DFT results

We ran LDA on orthorhombic ordered In₀.₅Ga₀.₅S₀.₅Te₀.₅ in Ima2 and found that its hole mass (harmonic mean over directions) is 0.230 m_e.
We ran r²SCAN on Ti4CuAu3 in P4mm and found that its wavelength (dip in reflectance) is 440 nm and its reflectance (dip in reflectance) is 44 %.